TiSi (Cmmm) | DFT (PBEsol) | volume of the conventional unit cell 56.38 Å³ | number of atoms in the cell 4 | volume per atom 14.10 Å³